* rhombohedral Pd3In2Se2 (space group R-3m, #166): DFT (r2SCAN) energy above hull (E_hull) 69 meV atom⁻¹, cohesive energy 3.66 eV/atom, electronic DOS g(EF) 0.41 per eV per atom, bare Sommerfeld coefficient 6.86 mJ/(mol K²), volumetric mass density 8.45 g/cc
* orthorhombic ordered Ba0.5Ca0.5PtGa2 (space group Amm2, #38): DFT (r2SCAN) energy above hull (E_hull) 54 meV atom⁻¹, cohesive energy 4.13 eV/atom, electronic DOS g(EF) 0.43 per eV per atom, bare Sommerfeld coefficient 4.04 mJ/(mol K²), volumetric mass density 8.02 g/cc, energy of formation including the spin-orbit interaction -0.763 eV/atom
* hexagonal HfFeAl (space group P-62m, #189): DFT (r2SCAN) energy above hull (E_hull) 125 meV atom⁻¹, cohesive energy 5.15 eV/atom, electronic DOS g(EF) 0.85 per eV per atom, bare Sommerfeld coefficient 6.03 mJ/(mol K²), volumetric mass density 9.12 g/cc, energy of formation including the spin-orbit interaction -0.279 eV/atom
* CaLaPd5Si2 (space group P4/mmm): DFT (r2SCAN) energy above hull (E_hull) 36 meV atom⁻¹, cohesive energy 4.83 eV/atom, electronic DOS g(EF) 0.42 per eV per atom, bare Sommerfeld coefficient 8.91 mJ/(mol K²), volumetric mass density 7.88 g/cc
* cubic NdCu4Au (space group F-43m, #216): DFT (r2SCAN) (remark: 4f levels left out) energy above hull (E_hull) 3 meV atom⁻¹, electronic DOS g(EF) 0.40 per eV per atom, bare Sommerfeld coefficient 5.64 mJ/(mol K²), volumetric mass density 10.74 g/cc, energy of formation including the spin-orbit interaction -0.299 eV/atom
* orthorhombic BaSrCuGe2Si (space group Fmmm, #69): DFT (r2SCAN) energy above hull (E_hull) 31 meV atom⁻¹, cohesive energy 3.92 eV/atom, electronic DOS g(EF) 0.15 per eV per atom, bare Sommerfeld coefficient 2.10 mJ/(mol K²), volumetric mass density 5.14 g/cc
* orthorhombic Th2NiB10 (space group Pbam, #55): DFT (r2SCAN) energy above hull (E_hull) 0.0 meV atom⁻¹, cohesive energy 6.67 eV/atom, electronic DOS g(EF) 0.27 per eV per atom, bare Sommerfeld coefficient 8.3 mJ/(mol K²), volumetric mass density 7.94 g/cc, energy of formation including the spin-orbit interaction -0.630 eV/atom
* orthorhombic Sc6Ir5Zn (space group Immm, #71): DFT (r2SCAN) energy above hull (E_hull) 7 meV atom⁻¹, cohesive energy 6.12 eV/atom, electronic DOS g(EF) 0.37 per eV per atom, bare Sommerfeld coefficient 10.6 mJ/(mol K²), volumetric mass density 10.68 g/cc, energy of formation including the spin-orbit interaction -0.999 eV/atom
* orthorhombic Y2NiRh4B4 (space group Fmmm, #69): DFT (r2SCAN) energy above hull (E_hull) 25 meV atom⁻¹, cohesive energy 6.12 eV/atom, electronic DOS g(EF) 0.37 per eV per atom, bare Sommerfeld coefficient 9.5 mJ/(mol K²), volumetric mass density 8.05 g/cc
* monoclinic K2ThPuTe4 (space group P2/m, #10): r2SCAN+rVV10 energy above hull (E_hull) 13 meV atom⁻¹, cohesive energy 4.19 eV/atom, electronic DOS g(EF) 0.53 per eV per atom, bare Sommerfeld coefficient 9.92 mJ/(mol K²), volumetric mass density 6.02 g/cc, energy of formation including the spin-orbit interaction -1.424 eV/atom
* monoclinic RhSe4 (space group P21/c, #14): r2SCAN+rVV10 energy above hull (E_hull) 75 meV atom⁻¹, cohesive energy 3.60 eV/atom, electronic DOS g(EF) 0.49 per eV per atom, bare Sommerfeld coefficient 5.80 mJ/(mol K²), volumetric mass density 6.27 g/cc
* tetragonal CoRhPt2 (space group P4/mmm, #123): DFT (r2SCAN) energy above hull (E_hull) 17 meV atom⁻¹, cohesive energy 5.48 eV/atom, electronic DOS g(EF) 0.93 per eV per atom, bare Sommerfeld coefficient 8.80 mJ/(mol K²), volumetric mass density 16.32 g/cc, energy of formation including the spin-orbit interaction -0.094 eV/atom
* monoclinic Y3RhCu3 (space group C2/m, #12): DFT (r2SCAN) energy above hull (E_hull) 62 meV atom⁻¹, cohesive energy 4.59 eV/atom, electronic DOS g(EF) 0.61 per eV per atom, bare Sommerfeld coefficient 10.08 mJ/(mol K²), volumetric mass density 6.58 g/cc
* trigonal SrMgAu2Si2 (space group P-3m1, #164): DFT (r2SCAN) energy above hull (E_hull) 64 meV atom⁻¹, cohesive energy 3.80 eV/atom, electronic DOS g(EF) 0.35 per eV per atom, bare Sommerfeld coefficient 4.98 mJ/(mol K²), volumetric mass density 7.67 g/cc, energy of formation including the spin-orbit interaction -0.545 eV/atom
* CrPoCl (space group Pmmn): r2SCAN+rVV10 energy above hull (E_hull) 37 meV atom⁻¹, cohesive energy 3.28 eV/atom, electronic DOS g(EF) 0.30 per eV per atom, bare Sommerfeld coefficient 2.10 mJ/(mol K²), volumetric mass density 6.35 g/cc, energy of formation including the spin-orbit interaction -0.737 eV/atom
* orthorhombic HfPd6Cu5 (space group Cmmm, #65): DFT (r2SCAN) energy above hull (E_hull) 30 meV atom⁻¹, cohesive energy 4.55 eV/atom, electronic DOS g(EF) 0.32 per eV per atom, bare Sommerfeld coefficient 9.1 mJ/(mol K²), volumetric mass density 11.28 g/cc, energy of formation including the spin-orbit interaction -0.346 eV/atom
* tetragonal LaNiRhB2C (space group I-4m2, #119): DFT (r2SCAN) energy above hull (E_hull) 0.0 meV atom⁻¹, cohesive energy 6.27 eV/atom, electronic DOS g(EF) 0.17 per eV per atom, bare Sommerfeld coefficient 2.46 mJ/(mol K²), volumetric mass density 7.52 g/cc
* tetragonal Y2Ir5P2 (space group P4/mmm, #123): DFT (r2SCAN) energy above hull (E_hull) 11 meV atom⁻¹, cohesive energy 6.59 eV/atom, electronic DOS g(EF) 0.30 per eV per atom, bare Sommerfeld coefficient 6.30 mJ/(mol K²), volumetric mass density 13.75 g/cc, energy of formation including the spin-orbit interaction -0.942 eV/atom
* rhombohedral W6Mo (space group R-3, #148): DFT (r2SCAN) energy above hull (E_hull) 4 meV atom⁻¹, cohesive energy 7.63 eV/atom, electronic DOS g(EF) 0.40 per eV per atom, bare Sommerfeld coefficient 6.58 mJ/(mol K²), volumetric mass density 17.92 g/cc, energy of formation including the spin-orbit interaction 0.006 eV/atom
* Ru2Te3Se (space group Pm): r2SCAN+rVV10 energy above hull (E_hull) 141 meV atom⁻¹, cohesive energy 4.24 eV/atom, electronic DOS g(EF) 0.24 per eV per atom, bare Sommerfeld coefficient 3.48 mJ/(mol K²), volumetric mass density 7.96 g/cc, energy of formation including the spin-orbit interaction -0.302 eV/atom
* Co3InSn5 (space group C2/m): DFT (r2SCAN) energy above hull (E_hull) 80 meV atom⁻¹, cohesive energy 3.57 eV/atom, electronic DOS g(EF) 0.15 per eV per atom, bare Sommerfeld coefficient 3.24 mJ/(mol K²), volumetric mass density 7.57 g/cc, energy of formation including the spin-orbit interaction 0.079 eV/atom
* hexagonal La3PtCu2In3 (space group P-62m, #189): DFT (r2SCAN) energy above hull (E_hull) 54 meV atom⁻¹, cohesive energy 4.25 eV/atom, electronic DOS g(EF) 0.65 per eV per atom, bare Sommerfeld coefficient 13.77 mJ/(mol K²), volumetric mass density 8.40 g/cc, energy of formation including the spin-orbit interaction -0.638 eV/atom
* Ca4Rh (space group Cmce): r2SCAN+rVV10 energy above hull (E_hull) 37 meV atom⁻¹, cohesive energy 3.13 eV/atom, electronic DOS g(EF) 0.61 per eV per atom, bare Sommerfeld coefficient 7.25 mJ/(mol K²), volumetric mass density 2.49 g/cc
* Ni3Pt2 (space group R-3m): DFT (r2SCAN) energy above hull (E_hull) 64 meV atom⁻¹, cohesive energy 5.11 eV/atom, electronic DOS g(EF) 0.70 per eV per atom, bare Sommerfeld coefficient 8.20 mJ/(mol K²), volumetric mass density 14.59 g/cc, energy of formation including the spin-orbit interaction -0.043 eV/atom